Computed values

Within r2SCAN+rVV10, monoclinic Bi₂Te₂Cl [C2/m, #12] is found to have a unit-cell volume (Z = 2) of 349.8 Å³ and a volume per atom of 34.98 Å³.

Within r2SCAN+rVV10, monoclinic KLiZnO₂ [C2/m, #12] is found to have a unit-cell volume (20 atoms) of 249.4 Å³ and a volume per atom of 12.47 Å³.

monoclinic Zr₅NbC₅ [C2/m, #12] was studied in r2SCAN, where its unit-cell volume equals 304.2 Å³ and its number of atoms in the cell equals 22.

Within r2SCAN+U, CuVO2 [C2/m] is found to have a unit-cell volume of 90.80 Å³ and a number of atoms in the cell of 8.

Within PET-OMat-S (machine-learned potential), FeNiB2 [I-4m2] is found to have a unit-cell volume (Z = 4) of 127.6 Å³ and a volume per atom of 7.974 Å³.

tetragonal Lu₃Ru₂Ni [P4/mmm, #123] was studied in HISS, where its unit-cell volume (6 atoms) equals 109.0 Å³.

Within LDA, Pd6HfSn [Fm-3m] is found to have a unit-cell volume of 484.8 Å³ and a number of formula units Z of 4.

Within r2SCAN, cubic Ni₇Pd [Fm3̄m, #225] is found to have a unit-cell volume of 358.1 Å³ and a number of atoms in the cell of 32.

C15 TaCo₂ [Fd3̄m, #227] was studied in PBE, where its unit-cell volume (24 atoms) equals 304.1 Å³.

Within PET-OMat-S (machine-learned potential), orthorhombic WRh₂Ni [Amm2, #38] is found to have a unit-cell volume of 218.3 Å³ and a number of formula units Z of 4.

InTiF4 [C2/c] was studied in r2SCAN+U, where its unit-cell volume equals 366.0 Å³, its number of formula units Z equals 4 and its volume per atom equals 15.25 Å³.

monoclinic Cd₃GaSb₃ [P2₁/c, #14] was studied in r2SCAN+rVV10, where its unit-cell volume equals 812.6 Å³ and its number of formula units Z equals 4.